crystal  space group  case  method  remark  result
RuSi4P4  P1  -  r2SCAN  -  αV/3 at 300 K 4.8 ×10⁻⁶ K⁻¹; mean coefficient of linear thermal expansion from 300 to 1000 K 5.8 ×10⁻⁶ K⁻¹; αL (full QHA, 300 K) 4.8 ×10⁻⁶ K⁻¹; mean Gruneisen coefficient γ(300 K) 0.91; rate of pressure rise with temperature at constant volume at 300 K 1.8 MPa/K; ΔVZP/V_static 0.50 % of volume
BiMn2O2(PO4)  Pnma  -  r2SCAN+U  -  absolute local spin moment on Mn including SOC 4.16 μB
Mo3S4Se2  Cm  (001) plane strained biaxially by +1.5%  GFN1-xTB (tight binding)  doubtful: it relaxed to a cell whose proportions differ from the given one's by over 8%  harmonic mean of the directional hole effective masses 1.148 m_0; strain energy 2.009 meV/atom; average in-plane stress (tensile positive) 1.113 GPa
AuIrS2  R-3m  calculated at 600 K  r2SCAN  -  lattice thermal conductivity 16 W/mK; kL (no isotope scattering) 16 W/mK; polycrystalline lattice thermal conductivity (100 nm grain size) 9.0 W/mK; thermal diffusivity due to phonons 7.7 mm²/s; CV 2.08 MJ/(m³ K); mode-heat-capacity-weighted average anharmonic linewidth as a percentage of frequency 1.1
ordered LiI0.75Br0.25  Pmn21  -  HSE06  -  calculated direct band gap 5.53 eV; calculated energy gap including spin-orbit interaction 5.19 eV; calculated direct band gap with SOC 5.19 eV
Y3Pt4Ga4  Immm  -  r2SCAN  -  formation enthalpy -1.12 eV atom⁻¹
K2EuIO6  Fm-3m  -  r2SCAN  -  ⟨V_Bader⟩(K) 17.4 Å3; ⟨V_Bader⟩(Eu) 14.9 Å3; ⟨V_Bader⟩(I) 8.2 Å3; ⟨V_Bader⟩(O) 14.4 Å3
Fr2PtS2  Immm  -  r2SCAN+rVV10 shifted to the HSE06 gap  -  refractive index at 589 nm for light polarized along a 2.88; index of refraction along b at a wavelength of 589 nm 2.43; refractive index n in the crystallographic c direction at λ = 589 nm 2.22
amorphous Mo72W16Si12  -  -  r2SCAN  a learned potential made the glass  ρ 10.766 g/cc; average number of nearest neighbors per atom 12.747; mean nearest-neighbour bond distance 2.856 Å; formation energy per atom 0.198 eV atom⁻¹
LiWF6  P-1  -  r2SCAN+U  -  onset of opposite-spin states below the top of the valence band 3.81 eV; opposite-spin conduction band edge above the CBM 0.47 eV
KZrF5  Immm  (001) plane strained biaxially by -1%  r2SCAN  -  d_max from Zr to its first coordination shell 2.073 Å; (001) out-of-plane strain 0.070 %
CaSn(BO3)2  R-3  Sb on Sn's site  r2SCAN with HSE06 band edges  -  (+1/-1) CTL above the VBM 4.05 eV; (+1/-1) CTL below the CBM 1.83 eV
CuReF6  Cc  -  r2SCAN  -  m*_DOS (electrons) 14 m_0; effective density of states in the conduction band at 300 K 1.4e+21 cm^-3; gap to the next-higher conduction band in the same spin channel 0.00 eV; separation between the spin-up and spin-down conduction band minima 1.72 eV; hole effective mass 6.2 m_0; density-of-states mass md* for holes 5.4 m_0
C36H28CuN2O2  P-1  -  r2SCAN+rVV10 shifted to the HSE06 gap  -  refractive index at 60° from [001] at a wavelength of 589 nm 1.60; refractive index at 589 nm in a direction 34° from the a axis 2.08; real part of the refractive index at 589 nm with the electric field 28° off the b axis 2.22
ZnS2O6·6H2O  P-1  -  r2SCAN+rVV10  -  n(Zn 3d) per atom summed over filled states 10; barycentre of the filled part of the Zn 3d band referenced to the valence band edge Ev -2.87 eV; n(H 1s) per atom summed over filled states 0.3; barycentre of the filled part of the H 1s band referenced to the valence band edge Ev -6.70 eV; n(S 3p) per atom summed over filled states 1.8; barycentre of the filled part of the S 3p band referenced to the valence band edge Ev -6.45 eV
ScFeCoSi2  I-4m2  -  r2SCAN  -  reflectance at 450 nm 41 %; reflectance at 550 nm 41 %; reflectance at 633 nm 45 %; reflectance at 650 nm 47 %
YPd8Au2  C2/m  -  r2SCAN  -  average interband contribution to Im(ε) in the 800–2500 nm range 43
ScGa3InN5  Imm2  -  HSE06  -  mean separation ⟨d⟩ between gallium and its 6 closest neighbors 2.166 Å
Ba6La2Fe4O15  Cc  -  HSE06  -  calculated direct band gap 3.87 eV
Zr2Ti2Nb2Ni9  P1  -  PBEsol  -  N(E) within ~0.4 eV of EF 0.888 states/eV per atom; ΔH_mix relative to Ti2Nb4Ni9 (Cm) and Zr4Ti2Ni9 (Cm) 5.351 meV/atom
Tl3PaPu3Se8  R-3m  -  r2SCAN+rVV10  -  principal component of the electric field gradient at the thallium site -5.21 ×10²¹ V/m²; ηQ(Tl) 0.17
Ag5In2F12  C2/m  -  r2SCAN shifted to the HSE06 gap  -  calculated optical absorption onset relative to Eg 0.01 eV; absorption threshold for vertical transitions at α = 10 μm⁻¹ 2.08 eV; coefficient of direct absorption for 589 nm light 13 per μm; photovoltaic efficiency limit of a 0.5 μm film from direct optical transitions 26.4 %
GaAlO3  Pna21  Cr dopant on a Ga site (Cr_Ga), 4a (0.18, 0.15, 0), allowed μi giving the lowest defect ΔHf  r2SCAN with HSE06 band edges  -  defect formation enthalpy with the Fermi energy at midgap 1.46 eV
Y2FeIrSi2  P-4m2  -  r2SCAN  -  n(Y 4d) per atom summed over filled states 2.1; barycentre of the filled part of the Y 4d band referenced to the Fermi energy -2.24 eV; n(Fe 3d) per atom summed over filled states 7.0; barycentre of the filled part of the Fe 3d band referenced to the Fermi energy -1.56 eV; n(Ir 5d) per atom summed over filled states 8.1; barycentre of the filled part of the Ir 5d band referenced to the Fermi energy -3.67 eV